{"formula": "tetragonal PbGa2MgN4", "sg": "I-42m", "case": "constrained to the MgGa2SnN4 lattice", "xc": "PBEsol", "remark": "without LO-TO splitting", "highest zone-center phonon frequency [cm⁻¹]": 630}
{"formula": "monoclinic SiSSe", "sg": "C2/m", "case": "at p = 2 GPa", "xc": "HSE06+D3", "lowest optical phonon at the zone centre (negative if imaginary) [cm⁻¹]": 75.10}